DFT results

We ran r2SCAN + SOC on free holes in tetragonal Cu2GaInS4 in I-42m (remark: The undoped crystal's own electrons and holes change the coefficient by 10 μV/K or more up to 10¹⁸ per cm³ at 600 K and up to 10¹⁹ at 900 K, and the second set's often at heavier doping and lower temperature too. Those values, of which some even have their sign reversed, hang on the gap, and on giving electrons and holes the same relaxation time. r2SCAN usually makes a gap too narrow. HSE06 gives these bands a gap of 1.42 eV) and found that its 900 K Seebeck coefficient when doped to 1e+18 carriers per cubic centimeter is -127 uV/K, its 900 K Seebeck coefficient when doped to 1e+19 carriers per cubic centimeter is 438 uV/K, its 900 K Seebeck coefficient when doped to 1e+20 carriers per cubic centimeter is 361 uV/K and its 900 K Seebeck coefficient when doped to 1e+21 carriers per cubic centimeter is 183 uV/K.
When electrons in BaSr2Si3O9 in P-1 is calculated with HSE06 + SOC, the 900 K Seebeck coefficient when doped to 1e+18 carriers per cubic centimeter is -532 uV/K, the 900 K Seebeck coefficient when doped to 1e+19 carriers per cubic centimeter is -336 uV/K and the 900 K Seebeck coefficient when doped to 1e+20 carriers per cubic centimeter is -154 uV/K.
We ran r2SCAN + SOC on free holes in tetragonal As4CdMgSn2 in I-4 (remark: The undoped crystal's own electrons and holes change the coefficient by 10 μV/K or more up to 10¹⁸ per cm³ at 600 K and up to 10¹⁹ at 900 K, and the second set's often at heavier doping and lower temperature too. Those values, of which some even have their sign reversed, hang on the gap, and on giving electrons and holes the same relaxation time. r2SCAN usually makes a gap too narrow. HSE06 gives these bands a gap of 0.80 eV) and found that its 900 K Seebeck coefficient when doped to 1e+18 carriers per cubic centimeter is -10 uV/K, its 900 K Seebeck coefficient when doped to 1e+19 carriers per cubic centimeter is 432 uV/K, its 900 K Seebeck coefficient when doped to 1e+20 carriers per cubic centimeter is 272 uV/K and its 900 K Seebeck coefficient when doped to 1e+21 carriers per cubic centimeter is 121 uV/K.
When electrons as charge carriers in trigonal Ag2O4ScY in P-3m1 is calculated with HSE06 + SOC, the 900 K Seebeck coefficient when doped to 1e+18 carriers per cubic centimeter is -594 uV/K, the 900 K Seebeck coefficient when doped to 1e+19 carriers per cubic centimeter is -397 uV/K and the 900 K Seebeck coefficient when doped to 1e+20 carriers per cubic centimeter is -208 uV/K.
We ran r2SCAN + SOC on holes in Ag2MgSnSe4 in I-4 (remark: The undoped crystal's own electrons and holes change the coefficient by 10 μV/K or more up to 10¹⁹ per cm³ at 900 K, and the second set's often at heavier doping and lower temperature too. Those values hang on the gap, and on giving electrons and holes the same relaxation time. r2SCAN usually makes a gap too narrow. HSE06 gives these bands a gap of 1.27 eV) and found that its 900 K Seebeck coefficient when doped to 1e+18 carriers per cubic centimeter is 118 uV/K, its 900 K Seebeck coefficient when doped to 1e+19 carriers per cubic centimeter is 506 uV/K, its 900 K Seebeck coefficient when doped to 1e+20 carriers per cubic centimeter is 328 uV/K and its 900 K Seebeck coefficient when doped to 1e+21 carriers per cubic centimeter is 163 uV/K.
We ran HSE06 + SOC on free holes in hexagonal BaOTeZn in P6_3mc and found that its 900 K Seebeck coefficient when doped to 1e+18 carriers per cubic centimeter is 556 uV/K, its 900 K Seebeck coefficient when doped to 1e+19 carriers per cubic centimeter is 359 uV/K, its 900 K Seebeck coefficient when doped to 1e+20 carriers per cubic centimeter is 179 uV/K and its 900 K Seebeck coefficient when doped to 1e+21 carriers per cubic centimeter is 69 uV/K.
When electrons as charge carriers in hexagonal AsLaPd in P6_3/mmc is calculated with HSE06 + SOC, the 900 K Seebeck coefficient when doped to 1e+20 carriers per cubic centimeter is -8 uV/K and the 900 K Seebeck coefficient when doped to 1e+21 carriers per cubic centimeter is -83 uV/K.
We ran r2SCAN + SOC on free holes in rhombohedral CrLi2O4 in R-3 (remark: The holes are so heavy that they may hop rather than move in bands, which the calculation assumes) and found that its 900 K Seebeck coefficient when doped to 1e+18 carriers per cubic centimeter is 858 uV/K, its 900 K Seebeck coefficient when doped to 1e+19 carriers per cubic centimeter is 660 uV/K, its 900 K Seebeck coefficient when doped to 1e+20 carriers per cubic centimeter is 461 uV/K and its 900 K Seebeck coefficient when doped to 1e+21 carriers per cubic centimeter is 262 uV/K.
We ran r2SCAN + SOC on holes in ZnS in P63mc and found that its 900 K Seebeck coefficient when doped to 1e+18 carriers per cubic centimeter is 732 uV/K, its 900 K Seebeck coefficient when doped to 1e+19 carriers per cubic centimeter is 534 uV/K and its 900 K Seebeck coefficient when doped to 1e+20 carriers per cubic centimeter is 338 uV/K.
We ran r2SCAN + SOC on free holes in melilite-type Ca2Ge2O7Zn and found that its 900 K Seebeck coefficient when doped to 1e+18 carriers per cubic centimeter is 824 uV/K, its 900 K Seebeck coefficient when doped to 1e+19 carriers per cubic centimeter is 625 uV/K, its 900 K Seebeck coefficient when doped to 1e+20 carriers per cubic centimeter is 427 uV/K and its 900 K Seebeck coefficient when doped to 1e+21 carriers per cubic centimeter is 228 uV/K.
When electrons in Sr3Al2Si2 in Immm is calculated with r2SCAN + SOC (remark: The undoped crystal's own electrons and holes change the coefficient by 10 μV/K or more up to 10²¹ per cm³ at 300 K, up to 10²¹ at 600 K and up to 10²¹ at 900 K, and the second set's often at heavier doping and lower temperature too. Those values hang on the overlap, and on giving electrons and holes the same relaxation time. r2SCAN can close a real gap. HSE06 gives these bands no gap), the 900 K Seebeck coefficient when doped to 1e+18 carriers per cubic centimeter is -9 uV/K, the 900 K Seebeck coefficient when doped to 1e+19 carriers per cubic centimeter is -9 uV/K and the 900 K Seebeck coefficient when doped to 1e+21 carriers per cubic centimeter is -7 uV/K.
We ran HSE06 + SOC on free holes in monoclinic LaPdScTe3 in P2_1/m and found that its 900 K Seebeck coefficient when doped to 1e+18 carriers per cubic centimeter is -17 uV/K, its 900 K Seebeck coefficient when doped to 1e+19 carriers per cubic centimeter is -10 uV/K, its 900 K Seebeck coefficient when doped to 1e+20 carriers per cubic centimeter is 50 uV/K and its 900 K Seebeck coefficient when doped to 1e+21 carriers per cubic centimeter is 31 uV/K.